Simulation summary

According to LDA, RbCdBiF6 [P312, trigonal] has a cell volume of 172.7 Å³ and a number of formula units Z of 1.
According to LDA, TeSe2 [P1] has a unit cell volume (Z = 1) of 75.35 Å³.
At the LDA level, Na2GaAlO4 [P-3m1, trigonal] shows a unit cell volume of 91.14 Å³, a number of formula units Z of 1 and a volume per atom of 11.39 Å³.
At the r²SCAN level, Ba2SrSi3O9 [R-3m, rhombohedral] shows a unit cell volume (hexagonal axes) of 516.8 Å³ and a number of formula units Z of 3.